First-principles data

LaYAgAu [F-43m] was studied in r²SCAN, where its energy above the convex hull equals 51 meV/atom, its E<sub>coh</sub> equals 4.15 eV atom⁻¹, its DOS(E<sub>F</sub>) equals 0.61 per eV per atom, its Sommerfeld parameter γ from the bare DOS at E<sub>F</sub> equals 5.80 mJ/(mol K²), its density equals 8.71 g cm⁻³ and its formation energy per atom including spin-orbit coupling equals -0.578 eV atom⁻¹.